Na2Mg2SbP (Cm, No. 8) by DFT (r2SCAN) -> conventional cell volume 682.1 Å³, number of formula units Z 4